{"formula": "schafarzikite (FeSb2O4)", "xc": "r2SCAN+U", "unit cell volume [Å³]": 447.2, "number of formula units Z": 4}
{"formula": "ZrWTi3C5", "sg": "R3m", "xc": "DFT (PBEsol)", "unit cell volume (hexagonal axes, Z = 3) [Å³]": 314.9, "volume per atom [Å³]": 10.50}
{"formula": "Li2AcV2O6", "sg": "Pmma", "xc": "r2SCAN meta-GGA", "unit cell volume [Å³]": 240.7, "number of formula units Z": 2}
{"formula": "CaLa8S12", "sg": "Cc", "xc": "r2SCAN meta-GGA", "unit cell volume [Å³]": 2006, "number of atoms in the cell": 84, "volume per atom [Å³]": 23.88}
{"formula": "K2NiF4-type Rb2MgF4", "sg": "I4/mmm", "xc": "r2SCAN+rVV10", "unit cell volume [Å³]": 222.0, "number of atoms in the cell": 14}
{"formula": "strontium stannate (SrSnO3)", "sg": "Imma", "xc": "rigid-ion Morse (force field)", "unit cell volume [Å³]": 267.6, "number of formula units Z": 4}
{"formula": "Y2IrAgC", "sg": "P4/mmm", "xc": "DFT (PBEsol)", "unit cell volume (5 atoms) [Å³]": 94.14}
{"formula": "In2BAsSb2", "sg": "Pm", "xc": "PET-MAD-S 1.6 (machine-learned potential)", "unit cell volume (Z = 2) [Å³]": 318.3, "volume per atom [Å³]": 26.53}
{"formula": "MoAs2O7", "sg": "P21/c", "xc": "r2SCAN meta-GGA", "unit cell volume (40 atoms) [Å³]": 583.6, "volume per atom [Å³]": 14.59}
{"formula": "InSb2Te", "sg": "P4/mmm", "xc": "r2SCAN+rVV10", "unit cell volume [Å³]": 116.8, "number of atoms in the cell": 4}
{"formula": "Cu2RuTe3", "sg": "C2/m", "xc": "r2SCAN+rVV10", "unit cell volume [Å³]": 524.4, "number of formula units Z": 4, "volume per atom [Å³]": 21.85}
{"formula": "LiMg3Ge8", "sg": "R-3m", "xc": "HSE06 hybrid DFT", "unit cell volume (hexagonal axes) [Å³]": 739.2, "number of atoms in the cell": 36}
{"formula": "ordered P2Se0.75S0.25", "sg": "P1", "xc": "rVV10", "unit cell volume [Å³]": 285.8, "number of atoms in the cell": 12}
{"formula": "TiTaNbCo9", "sg": "P4mm", "xc": "MACE-MPA-0 (machine-learned potential)", "unit cell volume [Å³]": 144.2, "number of atoms in the cell": 12, "volume per atom [Å³]": 12.02}
{"formula": "Y2TiNiSi2", "sg": "P-4m2", "xc": "PET-OMat-S (machine-learned potential)", "unit cell volume [Å³]": 114.1, "number of atoms in the cell": 6}
{"formula": "InBiGaAlSb4", "sg": "I-4", "xc": "MACE-MPA-0 (machine-learned potential)", "unit cell volume (Z = 2) [Å³]": 550.7}
{"formula": "TaNi2In", "sg": "Fm-3m", "xc": "MACE-MPA-0 (machine-learned potential)", "unit cell volume [Å³]": 236.4, "number of formula units Z": 4}
{"formula": "FeIr", "sg": "Pm-3m", "xc": "r2SCAN meta-GGA", "unit cell volume [Å³]": 26.74, "number of atoms in the cell": 2}
{"formula": "Pt2Cu2Al", "sg": "I4/mmm", "xc": "PET-OMat-S (machine-learned potential)", "unit cell volume (Z = 2) [Å³]": 137.0}
{"formula": "B4Ge", "sg": "R-3m", "xc": "DFT-LDA", "unit cell volume (hexagonal axes, Z = 9) [Å³]": 420.3}
{"formula": "wurtzite manganese(II) oxide", "xc": "r2SCAN meta-GGA", "unit cell volume (Z = 2) [Å³]": 51.40}
{"formula": "Ce7Ni3", "sg": "P63mc", "xc": "revPBE", "unit cell volume [Å³]": 488.4, "number of formula units Z": 2}
{"formula": "Ga2PSb", "sg": "C2/m", "xc": "r2SCAN meta-GGA", "unit cell volume [Å³]": 160.8, "number of formula units Z": 2, "volume per atom [Å³]": 20.10}
{"formula": "TaNi2Ga", "sg": "Fm-3m", "xc": "SevenNet-l3i5 (machine-learned potential)", "unit cell volume [Å³]": 214.0, "number of formula units Z": 4, "volume per atom [Å³]": 13.38}
{"formula": "Rb3NiCl5", "sg": "P63/mcm", "xc": "r2SCAN+U", "unit cell volume (18 atoms) [Å³]": 499.1}
{"formula": "Ir2SiO6", "sg": "P21", "xc": "r2SCAN meta-GGA", "unit cell volume [Å³]": 704.2, "number of atoms in the cell": 72}
{"formula": "KAuTe", "sg": "F-43m", "xc": "DFT-LDA", "unit cell volume [Å³]": 327.3, "number of atoms in the cell": 12}
{"formula": "VHI4", "sg": "C2/c", "xc": "r2SCAN+U+rVV10", "unit cell volume (24 atoms) [Å³]": 894.0}
{"formula": "Ti3W2V", "sg": "P4/mmm", "xc": "r2SCAN meta-GGA", "remark": "not the ground state; doubtful", "unit cell volume [Å³]": 93.78, "number of formula units Z": 1, "volume per atom [Å³]": 15.63}
{"formula": "Hf2SnS4Te2", "sg": "Cm", "xc": "r2SCAN+D3(BJ)", "unit cell volume (18 atoms) [Å³]": 488.5}
{"formula": "NbMo2Se4Te2", "sg": "Cm", "xc": "r2SCAN+D3(BJ)", "unit cell volume (18 atoms) [Å³]": 407.7}
{"formula": "Lu4NO3", "sg": "Pm-3m", "xc": "r2SCAN meta-GGA", "unit cell volume (Z = 1) [Å³]": 102.6}